Simulation summary

| formula | space group | functional | result |
|---|---|---|---|
| La4Zn3 | R-3 | PET-MAD-S 1.6 (machine-learned potential) | unit cell volume (hexagonal axes) 1138 Å³; number of atoms in the cell 42 |
| rutile nickel difluoride | P4_2/mnm | DFT-PBEsol | unit cell volume (Z = 2) 65.15 Å³ |
| La4AgAuCu2Se8 | P2 | DFT-PBEsol | unit cell volume (16 atoms) 373.7 Å³; volume per atom 23.36 Å³ |
| SnPtS2Se2 | P3m1 | SevenNet-l3i5+D3(BJ) (machine-learned potential) | unit cell volume (Z = 1) 125.4 Å³ |
| In6Ga4As3P3Sb4 | C222 | GAM | unit cell volume 1191 Å³; number of formula units Z 2; volume per atom 29.77 Å³ |
| Mn4FePtNi4 | P4/m | DFT-PBEsol | unit cell volume (10 atoms) 121.7 Å³ |
| Ni4Cu5In3 | P3m1 | MACE-MPA-0 (machine-learned potential) | unit cell volume (Z = 1) 165.0 Å³ |
| FeCo2Pd | P4/mmm | DFT-PBEsol | unit cell volume (Z = 1) 47.18 Å³ |
| WAl3 | Pm-3m | DFT-HSE06 | unit cell volume 60.00 Å³; number of formula units Z 1; volume per atom 15.00 Å³ |
| K4ZnPu3O12 | Im-3m | DFT-r2SCAN | unit cell volume 584.0 Å³; number of formula units Z 2; volume per atom 14.60 Å³ |
| cubic lanthanum titanium trioxide | Pm-3m | MACE-MPA-0 (machine-learned potential) | unit cell volume (Z = 1) 62.01 Å³ |
| tetragonal lead titanium oxide | P4mm | DFT-PBEsol | unit cell volume (Z = 1) 62.93 Å³ |
| Sb3GaN2As2 | Amm2 | DFT-r2SCAN | unit cell volume (16 atoms) 320.3 Å³ |
| VCr4 | I4/mmm | DFT-PBE | unit cell volume (10 atoms) 118.6 Å³ |
| WReS6 | P4/m | DFT-PBEsol | unit cell volume 162.2 Å³; number of atoms in the cell 8 |
| LiYI2Br2 | P2/m | r2SCAN+D3(BJ) | unit cell volume 199.1 Å³; number of atoms in the cell 6 |